Formula & Space group & Functional & G [GPa] & Young's modulus E [GPa] & Poisson's coefficient ν & Density ρ [g/cm³] & Bulk modulus [GPa] & Universal anisotropy index A^U \\
\hline
monoclinic Ba$_{2}$B$_{6}$O$_{9}$(OH)$_{4}$ & P2$_{1}$ & DFT-r2SCAN & 42.3 & 105 & 0.24 & 3.69 & 64.9 & 0.77 \\